Ag2CuTeS4 (I-4) / r2SCAN / L*: 69 / a* value: 2 / CIELAB b* (+ yellow, − blue): 9 / chroma C*: 9
LaIr2Ga3 (Cmcm) / r2SCAN / incompressibility: 135 GPa
CuAu(101) on a fluorite-type CdF2(111) substrate / r2SCAN+rVV10 with HSE06 band edges / n-type barrier height: 0.75 eV
Sn5SSe2Te2 (R3m) / PBEsol / cell volume per atom: 27.5 Å3/atom
BaAl2TeO6 (C2/c) / r2SCAN / electron m* at 11° relative to the c axis: 3.0 m_0 / effective electron mass in the b direction: 5.9 m_0 / effective mass of conduction electrons along a direction inclined 11° to the reciprocal lattice vector a*: 14 m_0
LuH2Br (R-3m), sheet, 1 layer / r2SCAN+D4+SOC / E_f: -1.27 eV per atom
amorphous As27Ge5Se68 / r2SCAN+rVV10 (remark: a learned potential made the glass) / average Z*(As): 1.65 e / average Z*(Ge): 2.42 e / average Z*(Se): -0.83 e
V4Mo3 (R-3m) / HSE06 / calculated band gap E_g: 0.00 eV
PdCu6 (R-3m) / r2SCAN / reflectivity at 450 nm: 60 % / reflectivity at 550 nm: 66 % / reflectivity at 633 nm: 70 % / reflectivity at 650 nm: 71 %
monoclinic wolframite-type CuWO4 / r2SCAN / specific heat c_v at 298 K: 0.356 kJ/(kg K)
ZnAl2O4 spinel (Fd-3m), v_O / HSE06 (remark: further charges may be stable) / E_ZPL (electron capture, initial charge +2): 3.09 eV / Franck–Condon relaxation energy on electron trapping by the +2 charge state: 1.54 eV / ⟨ħω⟩ (e⁻ capture, initial q = +2): 56 meV / lower bound on the Huang–Rhys factor S for electron capture in charge state +2: 27.4 / classical energy barrier to non-radiative electron capture by the defect in charge state +2: 0.39 eV / emission maximum assuming radiative electron capture by a center of charge +2: 1.55 eV
La6Al2SiS14 (P3) / r2SCAN / C15: 2.3 GPa